Computed values

At the DFT-r2SCAN level, a single B ↔ Y site swap in cubic yttrium dodecaboride in Fm-3m (charge: 0) (remark: ends as another defect, in which an exchanged atom lies far from the site that it was given) shows an energy required to interchange two atoms on nearby lattice sites of 9.43 eV. According to DFT-r2SCAN, a single Sn ↔ Ti site swap in orthorhombic Ti3SnO8 in Immm (charge: 0) has an energy required to interchange two atoms on nearby lattice sites of -0.28 eV. According to DFT-r2SCAN, a single Cu ↔ Si site swap in tetragonal HfCuSi2 in P4/nmm (charge: 0) has an energy required to interchange two atoms on nearby lattice sites of 1.21 eV. At the DFT-r2SCAN level, a single La ↔ Zr site swap in cubic lanthanum zirconate in Fd-3m (charge: 0) shows an energy required to interchange two atoms on nearby lattice sites of 2.30 eV.